formula, symmetry, case, method, remark, result
ZrTiC2, P4/mmm, -, GGA-PBEsol, -, volume per atom 11 A^3/atom
ZnGaON, Pmc21, -, r²SCAN+rVV10, -, volume per atom 12 A^3/atom
NbMoN2, Pmm2, constrained to the WMoN2 lattice, GGA-PBE, -, electronic density of states near the Fermi level (within about 0.2 eV) 0.380 states/eV per atom; Fermi velocity averaged over the Fermi surface 4.829 10⁵ m/s
strontium tellurite, P1, -, BEEF-vdW, -, calculated electronic band gap 3.7 eV
LuAuBi, P63/mmc, -, r²SCAN, -, volume per atom 25 A^3/atom
Ca2CuO3, Pmmm, -, r²SCAN, -, magnetic moment per atom 0.0 μB per atom
W2ReSi2, P4/mbm, -, PET-OMAD, -, (∂P/∂T)_V at 300 K (MLIP) 2.33 MPa/K
NaNi2F6, Pmn21, -, r²SCAN+U, -, theoretical density 4.03 g/cm^3; E_hull (compound itself excluded from the hull) 44 meV atom⁻¹; Fermi-level density of states 0.16 per eV per atom
ThPdIn, P-62m, -, "r²SCAN, from the Fermi surface", -, average plasma frequency 2.76 eV
Ta3PTe3, P63/m, -, r²SCAN, -, theoretical density 9.79 g/cm^3; E_hull (compound itself excluded from the hull) 67 meV atom⁻¹; E_coh 5.41 eV per atom; Fermi-level density of states 0.24 per eV per atom
H2MnFeO4, Pmc21, "ε_[010] = -1.5%, uniaxial", GGA-PBEsol, -, calculated electronic band gap 0.0 eV
K2CdSn4, Imm2, -, r²SCAN+rVV10, without LO-TO splitting, highest Γ-point phonon frequency 178 cm⁻¹
Ba2ScUO6, Fm-3m, -, r²SCAN+U, -, theoretical density 7.03 g/cm^3; E_hull (compound itself excluded from the hull) -78 meV atom⁻¹
HoMgAu, P-62m, -, r²SCAN, -, formation energy from the elements -0.7 eV per atom
Pb2MgS2Se, P-3m1, -, GGA-PBEsol, doubtful: the gap is so narrow that the bands may be inverted, electron effective mass m* 0.25 m₀
BaCaNb2O6, Amm2, -, SevenNet-0 (machine-learned potential), -, formation energy from the elements -2.7 eV per atom